Q: What does mBEEF give for the (010) surface of MnFeGe in Pmmn (9.4 Å film) (remark: doubtful: it includes the strain energy of another functional's geometry)?
A: The surface energy is 1.72 J/m^2.

Q: What does r²SCAN give for the (2 0 1̄) surface of thortveitite (Sc₂Si₂O₇)?
A: The surface energy is 1.12 J/m^2.

Q: What does r²SCAN give for the (001) surface of Cs3BP2 in C2/c?
A: The surface energy is 0.22 J/m^2.

Q: What does r²SCAN give for the (1 1 0) surface of Co₄PtNi₄ in I4/mmm, tetragonal (film 21.2 angstroms in thickness) (remark: doubtful: the run may have ended in a false, metastable or unconverged electronic or spin state)?
A: The surface energy is 2.72 J/m^2.